[Stillinger-Weber (force field)] HgCdSe2 (space group Cm), at 4 GPa: lowest zone-centre optic mode frequency (negative when imaginary) = 53.84 cm-1
[PBEsol] B2 MnPd, +2% biaxial strain in the (110) plane, other dimensions held (remark: not the ground state): lowest zone-centre optic mode frequency (negative when imaginary) = 183.7 cm-1